Calculated properties

Q: What does DFT-r2SCAN give for a complex of a B substitutional on Be and a missing Be atom in wurtzite BeO?
A: The binding energy of the complex for (B_Be-v_Be)^{+2} from B_Be^{+1} + v_Be^{+1} (energy cost of separating the pair) is -0.39 eV, the binding energy of the complex for (B_Be-v_Be)^{+1} from B_Be^{+1} + v_Be^{0} (energy cost of separating the pair) is 0.53 eV, the binding energy of the complex for (B_Be-v_Be)^{0} from B_Be^{+1} + v_Be^{-1} (energy cost of separating the pair) is 1.07 eV, the binding energy of the complex for (B_Be-v_Be)^{-1} from B_Be^{+1} + v_Be^{-2} (energy cost of separating the pair) is 1.65 eV and the binding energy of the complex for (B_Be-v_Be)^{-3} from B_Be^{-1} + v_Be^{-2} (energy cost of separating the pair) is -0.16 eV.

Task: estimate the HSEsol result for Heusler TiPd2Al in Fm-3m.
Answer: V/N 14.6 A^3/atom

Task: estimate the DFT-r2SCAN result for RbSbF6 in R-3.
Answer: 1D u_rms(Rb) at 0 K 0.056 angstrom, 1D u_rms(Sb) at 0 K 0.041 angstrom and 1D u_rms(F) at 0 K 0.075 angstrom

Q: What does HSE06 + spin-orbit coupling give for Hg0.5625Cd0.4375S0.375Te0.625/Hg0.5Cd0.5Se0.625Te0.375 on GaSb(110)?
A: The Ec(Hg0.5Cd0.5Se0.625Te0.375) - Ec(Hg0.5625Cd0.4375S0.375Te0.625) is -0.023 eV and the calculated band gap of Hg0.5625Cd0.4375S0.375Te0.625 is 0.353 eV.

Task: estimate the r2SCAN and r2SCAN+rVV10 result for TeSe2 in P1.
Answer: electronic part of the relative permittivity (εel) 16.1, ionic contribution to the dielectric constant 4.53, refractive index (RI) 4.01, Δn 0.815, reflectivity below the band gap 0.361 and αel 17.4 Å³ per formula unit

Q: What does DFT-r2SCAN give for Ba8Bi4Zr3O24 in I4/mmm?
A: The V/N is 15.6 A^3/atom.

Task: estimate the r2SCAN+U result for BiMnFeAmO6 in P21.
Answer: Js 0.099 T

Task: estimate the DFT-PBEsol result for CsK2I2Br in Cmmm.
Answer: effective mass of electrons 0.36 m₀

Task: estimate the r2SCAN+U+rVV10 result for Rb2NiMnCl6 in R-3m.
Answer: calculated energy band gap 2.51 eV

Q: What does DFT-r2SCAN give for Ni6SbSe2 in I4mm?
A: The electron occupation of the 4p subshell per selenium atom is 4.5 and the centroid of the occupied Se 4p PDOS (EF = 0) is -5.12 eV.

Q: What does OFR2 give for NaMg4PAs2 in P4/mmm (remark: doubtful)?
A: The mh* (harmonic average over directions) is 0.498 m₀.

Task: estimate the HSE06 + spin-orbit coupling result for electrons in In2SeS2 in I41md.
Answer: absolute Seebeck coefficient S(T = 600 K) at doping level N = 1e+18 cm⁻³ -420 μV K⁻¹, absolute Seebeck coefficient S(T = 600 K) at doping level N = 1e+19 cm⁻³ -229 μV K⁻¹ and absolute Seebeck coefficient S(T = 600 K) at doping level N = 1e+20 cm⁻³ -80 μV K⁻¹

Task: estimate the r2SCAN+rVV10 result for Ga0.5Sn0.23Zn0.18Zr0.09O1.57 glass (remark: a learned potential made the glass; this method failed its lab check; its conductivities tend to be low).
Answer: Allen–Feldman thermal conductivity κAF at 300 K 0.856 W/m·K and coefficient of thermal diffusivity at 300 K 0.335 mm²/s

Q: What does DFT-r2SCAN give for ScHf2As3 in C2/m?
A: The real part of the dielectric constant at a wavelength of 633 nm is 6.1 and the ε2 at 633 nm is 10.

Q: What does DFT-r2SCAN give for calcite LuBO3 in R-3c?
A: The compression modulus is 160 GPa.

Task: estimate the r2SCAN+rVV10 with HSE06 band edges result for the cubic Rb2TeCl6(110)/tetragonal CuAlS2(110) interface.
Answer: Ev(Rb2TeCl6) - Ev(CuAlS2) -1.82 eV and Ec(Rb2TeCl6) - Ec(CuAlS2) -1.88 eV

Task: estimate the DFT-r2SCAN result for TiNb2C3 in C2/m.
Answer: average Bader volume of Ti 8.0 Å³, average Bader volume of Nb 10.7 Å³ and average Bader volume of C 12.0 Å³

Task: estimate the r2SCAN+rVV10 result for Ge0.44Se0.36Sb0.2 glass (remark: a learned potential made the glass; its conductivities tend to be high).
Answer: minimum thermal conductivity κ_min at 300 K from the Cahill model 0.38 W/m·K, Cahill minimum lattice thermal conductivity κ_min at high temperature 0.38 W/m·K, compressional wave velocity 2.97 km/s and transverse sound velocity 1.66 km/s

Q: What does DFT-r2SCAN give for Ti4PdAg in P4/mmm?
A: The closest Ti–Pd contact distance is 2.78 angstrom, the minimum Ti–Ti interatomic distance is 2.80 angstrom and the closest Ti–Ag contact distance is 2.91 angstrom.

Task: estimate the DFT (LDA) result for GaAl3As2PSb in Pm (-1% biaxial strain in the (001) plane) (remark: doubtful: the gap is so narrow that the bands may be crossed or inverted).
Answer: calculated direct band gap 0.123 eV

Q: What does r2SCAN+U shifted to the HSE06 gap give for BiCoVO5 in P-1?
A: The n(0) is 2.21, the electronic part of the relative permittivity (εel) is 4.90, the index of refraction n for 589 nm light is 2.31, the Δn(λ → ∞) is 0.053, the birefringence at 589 nm is 0.063 and the Abbe number Vd is 17.

Q: What does DFT-r2SCAN give for TiTa2Nb2 in C2/m?
A: The average Bader volume of Ti is 12.1 Å³, the average Bader volume of Ta is 19.6 Å³ and the average Bader volume of Nb is 19.0 Å³.

Task: estimate the DFT-r2SCAN result for the (01-12) surface of Ga3AlO6 in R-3 (ending in 2 O over GaAl, 2 O and 2 Ga).
Answer: displacement of surface oxygen atoms away from the middle of the slab 0.14 angstrom

Task: estimate the HSE06 + spin-orbit coupling result for electrons in LiInGeO4 in Pnma.
Answer: absolute Seebeck coefficient S(T = 900 K) at doping level N = 1e+18 cm⁻³ -500 μV K⁻¹, absolute Seebeck coefficient S(T = 900 K) at doping level N = 1e+19 cm⁻³ -305 μV K⁻¹ and absolute Seebeck coefficient S(T = 900 K) at doping level N = 1e+20 cm⁻³ -130 μV K⁻¹

Task: estimate the r2SCAN+U result for HfTaMoO6 in P-31c.
Answer: magnetic moment per atom 0.00 μ_B/atom

Task: estimate the DFT-HSE06 result for Al2SbAs in P-4m2.
Answer: calculated energy band gap 1.33 eV

Q: What does r2SCAN+rVV10 give for the Ag2PbHgSe2S2(2 0 -1) surface in C2?
A: The specific surface energy is 0.36 J/m2.

Task: estimate the Boltzmann equation in r2SCAN+rVV10 result for MgZn2Te3 in Cc.
Answer: ratio of maximum to minimum directional lattice thermal conductivity at 300 K from the Boltzmann transport equation with the r2SCAN functional 1.12, lattice thermal conductivity along the least conductive direction at 300 K (BTE, r2SCAN) 11.03 W/m·K, average phonon broadening relative to mode frequency at 300 K from the BTE with the r2SCAN functional 1.03 % and orientation-averaged phonon thermal conductivity at 300 K from r²SCAN Boltzmann transport calculations 11.58 W/m·K

Task: estimate the r2SCAN + spin-orbit coupling result for LiSrBi in Pnma (remark: The undoped crystal's own electrons and holes change the coefficient by 10 μV/K or more up to 10¹⁸ per cm³ at 600 K and up to 10¹⁹ at 900 K, and the second set's often at heavier doping and lower temperature too. Those values hang on the gap, and on giving electrons and holes the same relaxation time. r2SCAN usually makes a gap too narrow).
Answer: intrinsic conductivity per unit relaxation time (σ/τ) at T = 300 K 0.00029 ×10¹⁸ per Ω m s, intrinsic conductivity per unit relaxation time (σ/τ) at T = 600 K 0.060 ×10¹⁸ per Ω m s and intrinsic conductivity per unit relaxation time (σ/τ) at T = 900 K 0.48 ×10¹⁸ per Ω m s

Task: estimate the DFT-r2SCAN result for Mg2HfPt3 in P-3m1.
Answer: real part of the dielectric constant at a wavelength of 633 nm -11 and ε2 at 633 nm 8.0

Task: estimate the LC-ωPBE result for Ga2Al2PAs3 in P3m1 (uniaxial [0001] strain of +2%).
Answer: calculated direct band gap 6.728 eV, elastic strain energy 4.530 meV atom⁻¹ and uniaxial normal stress (compression negative) 3.539 GPa

Q: What does r2SCAN+U give for CaFe5O7 in Cmcm?
A: The magnetic moment per atom is 0.00 μ_B/atom.